DFT results

HSE06 gives Na$_{2}$As$_{2}$SeS$_{3}$ (space group P1) a theoretical lowest direct bandgap of 2.00 eV.
PBEsol predicts that MgCd2ZnS4 (space group P3m1) (+1% biaxial strain in the (0001) plane) has a lowest zone-center optical phonon frequency (negative if imaginary) of 34.60 cm-1, an average high-frequency dielectric constant of 5.601 and a static refractive index n(0) averaged over directions of 2.367.
PBE0@PBE predicts that Li3Sb (space group Fm-3m) (at 3 GPa) has a theoretical E$_{g}$ of 1.87 eV. Experiment gives Li3Sb (β, Fm-3m) at ambient pressure a band gap of 1.25 eV.
r²SCAN gives CoAsS (space group Pmn2$_{1}$) a formation enthalpy of -0.48 eV/atom.
PBEsol predicts that Ga$_{2}$PAs (space group Pmn2$_{1}$) has a unit-cell parameter a of 3.925 Å, a unit-cell parameter b of 7.853 Å, a c lattice constant of 5.534 Å, a theoretical density of 4.777 g/cm^3, a mean nearest-neighbor separation of 2.375 Å and a distance from arsenic to the closest atom in its first coordination shell of 2.431 Å.
r2SCAN+rVV10 gives CsSb (space group I4/mmm) a V$_{zz}$(Sb) of -43.76 10²¹ V/m² and a highest nuclear quadrupole resonance frequency of ¹²¹Sb of 168.43 MHz.
PBEsol predicts that L12-ordered CuAu$_{3}$ has an electron-phonon coupling strength λ of 0.185 and an electronic mean free path at room temperature of 26.98 nm.
HSE06 predicts that Y$_{3}$Rb$_{3}$Te$_{2}$S$_{4}$ (space group P-3m1) has a theoretical E$_{g}$ of 1.34 eV.